At the Ziman's formula (on r2SCAN's electron-phonon coupling, with PBEsol's spin-orbit correction) level, La10Sn4O3 (I4/mmm, no. 139) shows a relative temperature coefficient of the electron-phonon resistivity, d(ln ρ)/dT, at 300 K of 0.352 % per K.